Computed values

InZn₃Ag₃ (space group P6₃/m, no. 176) / r2SCAN meta-GGA / mean Bader charge (Ag) -0.26 e / mean Bader charge (Zn) 0.15 e / mean Bader charge (In) 0.35 e